Formula  Space group  Method  Result
tetragonal NiTiBaAs2  I-4m2, #119  r2SCAN  compression modulus 69 GPa
monoclinic Ga7BN8  Cm, #8  r2SCAN  C46 7.0 GPa